| formula | space group | functional | result |
|---|---|---|---|
| CuZn2AlS4 | I-4, tetragonal | PET-OMAD-S (machine-learned potential) | unit cell volume 298.0 Å³; number of atoms in the cell 16 |
| Sc2NbSbO8 | Cm, monoclinic | MACE-MPA-0 (machine-learned potential) | unit cell volume (24 atoms) 339.4 Å³ |